DFT results

[r2SCAN] Ga1 Rh4 Sn3 Sr2 (P-4m2, #115): spectral extent of optical hyperbolicity = 0.00 eV, mean imaginary part of the interband dielectric function from 800 to 2500 nm = 42
[r2SCAN] Ba1 Ca1 Zn3 (Cmcm, #63): spectral extent of optical hyperbolicity = 0.00 eV, mean imaginary part of the interband dielectric function from 800 to 2500 nm = 40